With AMSET (on r²SCAN's bands), we obtain for CuGa2AsS2 (I-4m2) an electron mobility μ$_n$ in the solar cell of 1156.4 cm² V⁻¹ s⁻¹ and a hole mobility in the cell of 93.4 cm² V⁻¹ s⁻¹.